{"compound": "Ta3Au4", "space_group": "I4/mmm", "method": "DFT (r2SCAN)", "remark": "elastically unstable", "stiffness coefficient c11 [GPa]": 195, "stiffness coefficient c12 [GPa]": 251, "stiffness coefficient c13 [GPa]": 163, "stiffness coefficient c33 [GPa]": 309, "stiffness coefficient c44 [GPa]": 90.9, "stiffness coefficient c66 [GPa]": 116}
{"compound": "La3Pd3Ga8", "space_group": "Immm", "method": "DFT (r2SCAN)", "stiffness coefficient c11 [GPa]": 155, "stiffness coefficient c12 [GPa]": 65.4, "stiffness coefficient c13 [GPa]": 57.0, "stiffness coefficient c22 [GPa]": 122, "stiffness coefficient c23 [GPa]": 74.8, "stiffness coefficient c33 [GPa]": 143}
{"compound": "HoAgPb", "space_group": "P63mc", "method": "DFT (r2SCAN)", "stiffness coefficient c11 [GPa]": 131, "stiffness coefficient c12 [GPa]": 70.3, "stiffness coefficient c13 [GPa]": 38.4, "stiffness coefficient c33 [GPa]": 108, "stiffness coefficient c44 [GPa]": 45.0}
{"compound": "ScMgNi", "space_group": "Cmcm", "method": "DFT (r2SCAN)", "stiffness coefficient c11 [GPa]": 99.5, "stiffness coefficient c12 [GPa]": 33.7, "stiffness coefficient c13 [GPa]": 66.0, "stiffness coefficient c22 [GPa]": 87.3, "stiffness coefficient c23 [GPa]": 56.5, "stiffness coefficient c33 [GPa]": 86.5}
{"compound": "Cu6ZnGa", "space_group": "P-6m2", "method": "DFT (r2SCAN)", "stiffness coefficient c11 [GPa]": 224, "stiffness coefficient c12 [GPa]": 135, "stiffness coefficient c13 [GPa]": 91.6, "stiffness coefficient c33 [GPa]": 267, "stiffness coefficient c44 [GPa]": 44.1}
{"compound": "Ba2SrLaO4", "space_group": "P2/m", "method": "DFT (r2SCAN)", "stiffness coefficient c11 [GPa]": 156, "stiffness coefficient c12 [GPa]": 56.6, "stiffness coefficient c13 [GPa]": 62.0, "stiffness coefficient c22 [GPa]": 158, "stiffness coefficient c23 [GPa]": 63.3, "stiffness coefficient c33 [GPa]": 149}
{"compound": "Rb2TiSe2S", "space_group": "P-1", "method": "r2SCAN+rVV10", "stiffness coefficient c11 [GPa]": 35.0, "stiffness coefficient c12 [GPa]": 7.6, "stiffness coefficient c13 [GPa]": 7.4, "stiffness coefficient c22 [GPa]": 33.4, "stiffness coefficient c23 [GPa]": 14.6, "stiffness coefficient c33 [GPa]": 38.5}
{"compound": "Mg9Sn5", "space_group": "R-3", "method": "DFT (r2SCAN)", "stiffness coefficient c15 [GPa]": -0.2}
{"compound": "(C6H8N2)(C6I2F4)", "space_group": "P-1", "method": "r2SCAN+rVV10", "stiffness coefficient c11 [GPa]": 24.5, "stiffness coefficient c12 [GPa]": 13.2, "stiffness coefficient c13 [GPa]": 18.5, "stiffness coefficient c22 [GPa]": 18.9, "stiffness coefficient c23 [GPa]": 10.0, "stiffness coefficient c33 [GPa]": 23.5}
{"compound": "CaCu3Al2", "space_group": "P6/mmm", "method": "DFT (r2SCAN)", "stiffness coefficient c11 [GPa]": 141, "stiffness coefficient c12 [GPa]": 59.0, "stiffness coefficient c13 [GPa]": 62.0, "stiffness coefficient c33 [GPa]": 194, "stiffness coefficient c44 [GPa]": 65.5}
{"compound": "MgV2O6", "space_group": "C2/m", "method": "DFT (r2SCAN)", "stiffness coefficient c11 [GPa]": 61.3, "stiffness coefficient c12 [GPa]": -0.8, "stiffness coefficient c13 [GPa]": 23.7, "stiffness coefficient c22 [GPa]": 134, "stiffness coefficient c23 [GPa]": 62.3, "stiffness coefficient c33 [GPa]": 115}
{"compound": "Y6BiO12", "space_group": "R-3", "method": "DFT (r2SCAN)", "stiffness coefficient c11 [GPa]": 249, "stiffness coefficient c12 [GPa]": 118, "stiffness coefficient c13 [GPa]": 95.8, "stiffness coefficient c33 [GPa]": 258, "stiffness coefficient c44 [GPa]": 75.3, "stiffness coefficient c14 [GPa]": -2.9}
{"compound": "ScZrFeSi2", "space_group": "C2/m", "method": "DFT (r2SCAN)", "stiffness coefficient c11 [GPa]": 236, "stiffness coefficient c12 [GPa]": 85.0, "stiffness coefficient c13 [GPa]": 52.1, "stiffness coefficient c22 [GPa]": 228, "stiffness coefficient c23 [GPa]": 72.2, "stiffness coefficient c33 [GPa]": 261}
{"compound": "La3Sc5", "space_group": "Cmmm", "method": "DFT (r2SCAN)", "stiffness coefficient c44 [GPa]": 32.3, "stiffness coefficient c55 [GPa]": 42.3, "stiffness coefficient c66 [GPa]": 41.2}
{"compound": "Sc3PtSi3", "space_group": "Pnma", "method": "DFT (r2SCAN)", "stiffness coefficient c11 [GPa]": 239, "stiffness coefficient c12 [GPa]": 71.3, "stiffness coefficient c13 [GPa]": 67.1, "stiffness coefficient c22 [GPa]": 214, "stiffness coefficient c23 [GPa]": 94.3, "stiffness coefficient c33 [GPa]": 236}
{"compound": "Ho2Co2Al", "space_group": "Immm", "method": "DFT (r2SCAN)", "stiffness coefficient c44 [GPa]": 23.9, "stiffness coefficient c55 [GPa]": 41.7, "stiffness coefficient c66 [GPa]": 37.1}
{"compound": "LiBeBO3", "space_group": "P-1", "method": "DFT (r2SCAN)", "stiffness coefficient c24 [GPa]": -25.8, "stiffness coefficient c25 [GPa]": -7.7, "stiffness coefficient c26 [GPa]": 18.4, "stiffness coefficient c34 [GPa]": -6.8, "stiffness coefficient c35 [GPa]": 9.1, "stiffness coefficient c36 [GPa]": -0.3}
{"compound": "Ba8PtN2", "space_group": "C2/m", "method": "r2SCAN+rVV10", "stiffness coefficient c46 [GPa]": 1.4}
{"compound": "MgMnGaO4", "space_group": "P4122", "method": "r2SCAN+U", "stiffness coefficient c11 [GPa]": 321, "stiffness coefficient c12 [GPa]": 77.1, "stiffness coefficient c13 [GPa]": 129, "stiffness coefficient c33 [GPa]": 212, "stiffness coefficient c44 [GPa]": 92.8, "stiffness coefficient c66 [GPa]": 37.8}
{"compound": "BaCuMnTe3", "space_group": "Cmcm", "method": "r2SCAN+rVV10", "stiffness coefficient c44 [GPa]": 14.6, "stiffness coefficient c55 [GPa]": 10.4, "stiffness coefficient c66 [GPa]": 24.8}
{"compound": "C2H4Li2N2O6S", "space_group": "P21/c", "method": "r2SCAN+rVV10", "stiffness coefficient c44 [GPa]": 14.3, "stiffness coefficient c55 [GPa]": 19.3, "stiffness coefficient c66 [GPa]": 23.1, "stiffness coefficient c15 [GPa]": 6.7, "stiffness coefficient c25 [GPa]": 4.2, "stiffness coefficient c35 [GPa]": 2.2}
{"compound": "CaMg10Ag2", "space_group": "Fmmm", "method": "DFT (r2SCAN)", "stiffness coefficient c44 [GPa]": 34.8, "stiffness coefficient c55 [GPa]": 15.1, "stiffness coefficient c66 [GPa]": 20.7}
{"compound": "PtS2O6F2", "space_group": "P-3", "method": "r2SCAN+rVV10", "stiffness coefficient c11 [GPa]": 46.8, "stiffness coefficient c12 [GPa]": 14.9, "stiffness coefficient c13 [GPa]": 15.9, "stiffness coefficient c33 [GPa]": 32.1, "stiffness coefficient c44 [GPa]": 14.3, "stiffness coefficient c14 [GPa]": -7.2}
{"compound": "LaY3N4", "space_group": "P2/c", "method": "DFT (r2SCAN)", "stiffness coefficient c46 [GPa]": -1.0}